Calculated properties

According to r²SCAN, Cs2K4Be2O5 (space group C2/m, #12) has a b-axis hole mass m_h,b of 18 m₀ and a hole mass 11° off the bc-plane normal of 19 m₀.
According to r²SCAN+rVV10, TlCdTeBr (space group P3m1, #156) has a hole effective mass m_h* in the (001) plane of 1.3 m₀ and a m_h* along c of 0.53 m₀.